DFT results

| Compound | Symmetry | Case | Method | Average O binding energy at interstitial sites [eV per atom] | Volume increase of the O-filled structure relative to the unfilled host [%] | Oxygen atoms accommodated per host formula unit | Energy of the O-filled structure relative to competing phases [meV/atom] |
|---|---|---|---|---|---|---|---|
| Sr2FeGaO5 | Ima2 | element: O | r2SCAN+U | -0.11 | 7.1 | 1 | 52 |